Simulation summary

We ran r²SCAN on the scandium tantalum manganese boride Sc2TaMn5B2 (P4/mbm) and found that its magnetic moment on the scandium atom is -0.31 μB, its magnetic moment on the tantalum atom is -0.71 μB and its magnetic moment on the boron atom is -0.23 μB.

We ran r²SCAN on MnCuGeS4 (Imma) and found that its magnetic moment on the copper atom is -0.08 μB and its magnetic moment on the manganese atom is 3.54 μB.

We ran r2SCAN+U on LaCrF6 (R-3m) and found that its magnetic moment on the chromium atom is 2.39 μB.

When intermetallic La3YMg (C2/m) is calculated with r²SCAN, the magnetic moment on the yttrium atom is 0.13 μB.